DFT results

PBEsol gives triclinic K₄PbO₄ in P1̄, no. 2 a unit cell volume (18 atoms) of 368.5 Å³.
r²SCAN+U gives orthorhombic CsCuAlF₆ in Pnma, no. 62 a unit cell volume (Z = 4) of 508.0 Å³.
r²SCAN predicts that tetragonal Pd₇AuGa₂ in I4/mmm, no. 139 has a unit cell volume of 320.2 Å³ and a number of atoms in the cell of 20.
r²SCAN predicts that tetragonal LuTaO₄ in P4̄m2, no. 115 has a unit cell volume (6 atoms) of 67.14 Å³ and a volume per atom of 11.19 Å³.
r²SCAN gives trigonal Sc₃Co₈Sn in P3m1, no. 156 a unit cell volume of 165.4 Å³ and a number of atoms in the cell of 12.
PBEsol predicts that B2 USb has a unit cell volume of 49.25 Å³ and a number of atoms in the cell of 2.
PBEsol predicts that tetragonal BaSrHfTiO₆ in I4̄, no. 82 has a unit cell volume of 261.6 Å³, a number of formula units Z of 2 and a volume per atom of 13.08 Å³.
r²SCAN+D3(BJ)-ATM gives CdZr3S in Cmcm a unit cell volume (20 atoms) of 415.3 Å³.
r²SCAN gives rhombohedral PbHfO₃ in R3m, no. 160 a unit cell volume (hexagonal axes) of 213.4 Å³, a number of atoms in the cell of 15 and a volume per atom of 14.22 Å³.
r²SCAN gives tetragonal Ba₂CdAs₂ in I4/mmm, no. 139 a unit cell volume of 383.4 Å³, a number of formula units Z of 2 and a volume per atom of 38.34 Å³.
r²SCAN+D3(BJ) gives monoclinic NbSn₂Se₅S in Cm, no. 8 a unit cell volume of 454.4 Å³, a number of formula units Z of 2 and a volume per atom of 25.24 Å³.
r²SCAN+rVV10 predicts that Eu2(PO4)Cl in R3m has a unit cell volume (hexagonal axes) of 374.4 Å³ and a number of formula units Z of 3.
r²SCAN+U predicts that hexagonal Mg₂Ti₃O₈ in P6₃mc, no. 186 has a unit cell volume (Z = 2) of 284.2 Å³ and a volume per atom of 10.93 Å³.
PBEsol gives tetragonal Ca₂SnBi in P4/mmm, no. 123 a unit cell volume (Z = 1) of 113.5 Å³.
r²SCAN predicts that monoclinic ZrCu₃Ge₂ in C2/m, no. 12 has a unit cell volume (24 atoms) of 356.2 Å³.
PBE0 gives rhombohedral AgVO₃ in R3̄, no. 148 a unit cell volume (hexagonal axes, 30 atoms) of 362.5 Å³.